Computed values

| crystal | symmetry | theory | remark | result |
|---|---|---|---|---|
| Hg2CuSbS4 | I-42m | r²SCAN+SOC | - | volume of the conventional unit cell (Z = 2) 392.5 Å³ |
| SrRhCoSi2 | I-4m2 | r²SCAN | - | cell volume V (Z = 2) 172.6 Å³; volume per atom 17.26 Å³ |
| ordered Al0.75In0.25P0.25As0.75 | Pmm2 | PBEsol | - | volume of the unit cell (8 atoms) 189.8 Å³ |
| SrAgSn | P63/mmc | HSE06 | - | cell volume (Z = 2) 167.2 Å³; volume per atom 27.87 Å³ |
| MgZn3Si4O12 | C2 | PBEsol | - | cell volume 561.0 Å³; number of formula units Z 2; volume per atom 14.03 Å³ |
| HgS2 | Pa-3 | r²SCAN | - | cell volume (12 atoms) 268.1 Å³; volume per atom 22.34 Å³ |
| Sc3IrGa3Ge2 | Pm | r²SCAN | - | conventional cell volume (9 atoms) 155.9 Å³ |
| Ni2In3 | P-3m1 | r²SCAN | - | cell volume V 88.23 Å³; number of atoms in the cell 5; volume per atom 17.65 Å³ |
| rutile PbO2 | - | rev-vdW-DF2 | - | unit cell volume 87.42 Å³; number of atoms in the cell 6 |
| Ba7HfTa8O16N8 | Pmm2 | r²SCAN | - | cell volume V (Z = 1) 560.0 Å³ |
| double perovskite NaLaMgWO6 | C2/m | r²SCAN | - | unit cell volume 480.4 Å³; number of formula units Z 4 |
| TiS2 | P-3m1 | GFN1-xTB (tight binding) | doubtful: it relaxed to a cell whose proportions differ from the given one's by over 8% | unit cell volume 51.94 Å³; number of atoms in the cell 3 |
| Mo7Rh | Amm2 | PBEsol | - | unit cell volume (16 atoms) 244.4 Å³; volume per atom 15.27 Å³ |
| ScHfP2 | R-3m | TM | - | conventional cell volume (hexagonal axes) 214.2 Å³; number of formula units Z 3 |
| Cr3GeB4 | P-6m2 | r²SCAN | - | volume of the conventional unit cell (Z = 1) 74.72 Å³ |
| ScPd2Zn9 | R-3m | r²SCAN | - | volume of the conventional unit cell (hexagonal axes) 527.0 Å³; number of atoms in the cell 36 |
| SrCoAlO6 | P-31c | PET-OMat-S (machine-learned potential) | - | volume of the unit cell (18 atoms) 230.8 Å³; volume per atom 12.82 Å³ |
| CdHg3ZnTe5 | Imm2 | r²SCAN | - | unit cell volume 679.9 Å³; number of formula units Z 2 |
| Li2TaNbS6 | R3 | optB88-vdW | - | volume of the conventional unit cell (hexagonal axes) 582.8 Å³; number of formula units Z 3; volume per atom 19.43 Å³ |
| Li3Au3Sn2 | P-4m2 | PBEsol | - | unit cell volume (Z = 1) 138.5 Å³ |
| Ti3Cu | Pm-3n | PET-OMAD-S (machine-learned potential) | - | unit cell volume (8 atoms) 119.2 Å³; volume per atom 14.91 Å³ |
| CuNpCl6 | C2/m | r²SCAN+rVV10 | - | unit cell volume 409.4 Å³; number of formula units Z 2 |
| Sm2MgS4 | Fd-3m | r²SCAN | - | conventional cell volume 1455 Å³; number of formula units Z 8 |
| fcc Na | - | PW91 | - | conventional cell volume 146.5 Å³; number of atoms in the cell 4 |
| AgNb2Se4 | Pnnm | r²SCAN | - | cell volume V 307.0 Å³; number of atoms in the cell 14 |
| TiCuAl2 | P4/mmm | PBEsol | - | volume of the conventional unit cell (4 atoms) 57.38 Å³ |
| Rb8Co3O8 | I-4 | r²SCAN | - | cell volume V (Z = 2) 799.1 Å³ |
| Sr2SnS4 | Cmmm | r²SCAN+rVV10 | - | unit cell volume (Z = 2) 401.4 Å³; volume per atom 28.67 Å³ |
| La3VO6 | Cmc21 | r²SCAN+U+rVV10 | - | volume of the unit cell (40 atoms) 633.6 Å³ |
| BaYAs | I4/mmm | r²SCAN | - | cell volume V (12 atoms) 376.0 Å³; volume per atom 31.33 Å³ |
| FeCo4PdPt5Cu | Pm | HSE06 | doubtful: the cell isn't fully relaxed | unit-cell volume (Z = 1) 168.7 Å³ |
| BaSrO20 | P422 | PBE+D3(BJ) | - | cell volume V 299.0 Å³; number of formula units Z 1; volume per atom 13.59 Å³ |